Simulation summary

MS-B86bl run on NiB (space group Cmcm) finished: conventional cell volume (8 atoms) = 63.53 Å³